[r2SCAN+rVV10] NaPF6 (R-3): volumetric mass density = 2.31 g/cm³, decomposition energy ΔEd (compound minus competing phases) = 31 meV atom⁻¹, cohesive energy = 4.21 eV/atom [experiment: NaPF6 (Fm-3m): density = 2.369 g/cm³ (298 K)]
[DFT (PBE)] Be4SiN4 (Pm, monoclinic): volumetric mass density = 2.91 g/cm³, decomposition energy ΔEd (compound minus competing phases) = 47 meV atom⁻¹, cohesive energy = 5.58 eV/atom